Calculated properties

1. CsNa₂SbSe₃S in Cm: DFT (PBEsol) unit cell volume 508.0 Å³, number of atoms in the cell 16
2. C₃N in R3̄m: r2SCAN+rVV10 volume of the conventional unit cell (hexagonal axes, Z = 6) 197.5 Å³
3. K2PdO2 in Immm: SevenNet-l3i5+D3(BJ) (machine-learned potential) volume of the unit cell (Z = 2) 163.2 Å³, volume per atom 16.32 Å³
4. In₆AsN₅ in P31m: r2SCAN meta-GGA unit-cell volume 207.0 Å³, number of atoms in the cell 12
5. chromium manganese phosphide (CrMnP₂) in P3̄m1: DFT (PBE) conventional cell volume 49.62 Å³, number of atoms in the cell 4
6. barium cadmium oxide (BaCdO₂) in P4/mmm: PET-OMAD-S (machine-learned potential) volume of the unit cell 68.96 Å³, number of formula units Z 1, volume per atom 17.24 Å³
7. bismuth iridium telluride (Bi₂IrTe₅) in P1̄: r2SCAN meta-GGA cell volume (64 atoms) 2141 Å³, volume per atom 33.46 Å³
8. KLaTi2O6 in I-42m: MACE-MPA-0+D3(BJ) (machine-learned potential) unit-cell volume (20 atoms) 237.1 Å³
9. In₅AlP₂As₄ in P4mm: DFT (PBEsol) volume of the unit cell (Z = 1) 254.9 Å³
10. strontium telluride (SrTe) in P6₃/mmc: SevenNet-l3i5 (machine-learned potential) unit cell volume (4 atoms) 155.2 Å³
11. Mn₂BO₄ in Pnma: r2SCAN+U volume of the conventional unit cell (28 atoms) 278.3 Å³, volume per atom 9.940 Å³
12. Mg3Zn4Te7 in R3m: PET-OMat-S (machine-learned potential) cell volume V (hexagonal axes) 1328 Å³, number of atoms in the cell 42
13. nickel copper hydride (Ni₂CuH₃) in I4/mmm: r2SCAN meta-GGA unit cell volume 77.64 Å³, number of atoms in the cell 12
14. scandium aluminum oxide (Sc₂AlO) in P6₃/mmc: optB86b-vdW unit cell volume 124.6 Å³, number of atoms in the cell 8
15. Cs₂Zn₃Cd₅P₂As₄ in Fmm2: DFT (PBEsol) unit-cell volume 1578 Å³, number of formula units Z 4
16. Hf5SbTe4 in Amm2: rev-vdW-DF2 conventional cell volume 467.0 Å³, number of formula units Z 2